Calculated properties

| Crystal | Space group | Functional | Unit cell volume (10 atoms) [Å³] |
|---|---|---|---|
| IrPt4 | I4/m | DFT-PBEsol | 148.3 |